With r2SCAN, we obtain for ScPd$_{3}$Au$_{3}$ (space group R$\bar{3}$, no. 148) a cell volume V (hexagonal axes, Z = 6) of 696.8 Å³.
Calculations on MgAgInGa (space group Cm, no. 8) with r2SCAN yield a cell volume V (8 atoms) of 167.2 Å³.